DFT results

## indium(III) fluoride in Cmcm, no. 63
r²SCAN results
bulk modulus: 22 GPa